First-principles data

CsCl-type PdAl | LAK | electronic density of states near the Fermi level (within about 0.4 eV): 0.304 states/eV per atom
Mg3 O6 W1 [R-3, rhombohedral], Mg monovacancy (V_{Mg}) | r2SCAN with HSE06 band edges | transition level ε(−/2−) measured from the VBM: 2.03 eV | transition level ε(−/2−) measured down from the CBM: 2.78 eV
VW2NbSi8 [P4/mmm] | PET-OMat-S (machine-learned potential) | G_Hill: 139.8 GPa | E_VRH: 336.2 GPa | C11: 298.3 GPa | C12: 151.2 GPa | C13: 98.45 GPa | C33: 405.4 GPa
Nb4 Pt1 [R-3m, rhombohedral] | DFT-HSE06 | electronic density of states near the Fermi level (within about 0.2 eV): 0.754 states/eV per atom
C8H18Cu3N12O6S2 [P-1, triclinic] | r2SCAN+rVV10 | nitrogen 2p occupation number per atom: 3.2 | centre of gravity of the occupied N 2p states with respect to the top of the valence band: -5.28 eV | hydrogen 1s occupation number per atom: 0.6 | centre of gravity of the occupied H 1s states with respect to the top of the valence band: -5.53 eV | sulfur 3p occupation number per atom: 2.7 | centre of gravity of the occupied S 3p states with respect to the top of the valence band: -4.90 eV
In1 Se3 Y1 [R3m, rhombohedral] | DFT-HSE06 | ion-clamped dielectric constant: 6.35 | refractive index: 2.52 | Δn: 0.041 | below-gap reflectance: 0.186 | electronic polarizability: 22.0 Å³ per formula unit
Au1 Cl6 Sb1 [P-1, triclinic] | DFT-HSE06 | calculated energy gap: 1.88 eV
Y2Ni4RuGa3 [P-4m2] | DFT-r2SCAN | bare plasma frequency ωpl: 3.22 eV | vF,rms: 3.29 ×10⁵ m/s | ρ0 × λ: 17.1 ×10⁻¹⁶ Ω m² | smallest principal plasma frequency: 1.81 eV | largest principal plasma frequency: 3.73 eV | resistivity × MFP along the best axis: 13.0 ×10⁻¹⁶ Ω m²